ZnCuSb2 (space group P-3m1) was studied in DFT (r2SCAN), where its mean Bader charge (Cu) equals -0.04 e, its mean Bader charge (Zn) equals 0.24 e and its mean Bader charge (Sb) equals -0.10 e.
Within DFT (r2SCAN), BaSnAs2O8 (space group C2/m) is found to have a volume of 15.2 Å³ per atom.